Calculations on F-43m BAs(110) on P3221 SiO2(01-11) with r2SCAN+rVV10 yield a work of separation of 0.82 J/m², a shortest distance across of 1.37 Å and an interface dipole of -0.04 eV.
With r2SCAN meta-GGA, we obtain for HfTiZn6 [P-6m2] a volume of 15.1 Å³ per atom.
With HSE06 hybrid DFT, we obtain for a pair made of a zirconium substitutional on hafnium and a hafnium monovacancy (Zr$_\text{Hf}$–V$_\text{Hf}$) in monoclinic hafnium oxide a metastable transition level above valence band (-2/-3) of 2.23 eV and a metastable transition level below conduction band (-2/-3) of 3.46 eV.
Calculations on Bi$_2$In$_5$ [C2/m] with r2SCAN+rVV10 yield a states at the Fermi level per eV per atom of its element (In 5s) of 0.14, a states at the Fermi level per eV per atom of its element (In 5p) of 0.30, a states at the Fermi level per eV per atom of its element (Bi 6s) of 0.049 and a states at the Fermi level per eV per atom of its element (Bi 6p) of 0.54.
Calculations on Ga$_2$Ag$_2$SSe$_3$ [P1] (ordered P1 structure with 58% unlike-atom pairs) with PET-OMat-S (machine-learned potential) yield a shear modulus (Hill average) of 15.64 GPa, a Young's modulus (Hill average) of 42.25 GPa, a highest zone-centre vibration of the computed cell of 314.1 cm⁻¹, an energy relative to the C2 order of 60.70 meV/atom, a Poisson's ratio (Hill average) of 0.350 and a longitudinal speed of sound in a polycrystal of 3.628 km/s.
With r2SCAN meta-GGA, we obtain for Hf2CoCuSn2 [P3m1] an absorption of a small sphere in water (400 to 700 nm) of 10 μm²/μm³ and an absorption of a small sphere in water (700 to 1350 nm) of 3.5 μm²/μm³.
With r2SCAN meta-GGA, we obtain for Ag$_3$SF [R3] (remark: signs depend on the cell's orientation) a Pockels coefficient (r51) of 3.03 pm/V, a Pockels coefficient (r13) of 2.69 pm/V, a Pockels coefficient (r11) of -1.76 pm/V, a Pockels coefficient (r22) of 1.38 pm/V, a Pockels coefficient (r33) of -1.32 pm/V and a Pockels coefficient (r41) of -0.32 pm/V.
Calculations on a gallium substitutional on tin (Ga$_\text{Sn}$) in SnAuNiSb [P3m1] (sublattice concentration 1/9) with PBEsol+DMFT yield a largest lasting moment of a d shell in the paramagnet of 0.048 μB and a largest instantaneous moment of a d shell of 0.955 μB.
With r2SCAN with spin–orbit coupling, we obtain for CdSb2 [I4122] (remark: The undoped crystal's own electrons and holes change the coefficient by 10 μV/K or more up to 10¹⁸ per cm³ at 300 K, up to 10¹⁹ at 600 K and up to 10²⁰ at 900 K, and the second set's often at heavier doping and lower temperature too. Those values, of which some even have their sign reversed, hang on the gap, and on giving electrons and holes the same relaxation time. r2SCAN usually makes a gap too narrow. HSE06 gives these bands a gap of 0.34 eV) a undoped Seebeck coefficient with scattering by density of states (300 K) of -188 μV/K, a undoped Seebeck coefficient with scattering by density of states (600 K) of -158 μV/K and a undoped Seebeck coefficient with scattering by density of states (900 K) of -126 μV/K.
With r2SCAN and r2SCAN+rVV10, we obtain for HgCuSCl [Pmma] (remark: has imaginary modes) an electronic permittivity of 6.02, a refractive index of 2.45, a birefringence of 0.301, a reflectance below the gap of 0.177, an electronic polarisability of 13.2 Å³ per formula unit and a highest polar longitudinal frequency of 361 cm-1.
Calculations on VGdO$_3$ [Pnma] with r2SCAN+U yield a thermal expansion at 300 K (a) of 1.0 ppm/K, a thermal expansion at 300 K (b) of 9.4 ppm/K and a thermal expansion at 300 K (c) of 10.9 ppm/K.
With r2SCAN meta-GGA, we obtain for Sr2ZnIn [Fm-3m] a mean Bader basin volume (Sr) of 22.1 Å³, a mean Bader basin volume (Zn) of 35.8 Å³ and a mean Bader basin volume (In) of 46.8 Å³.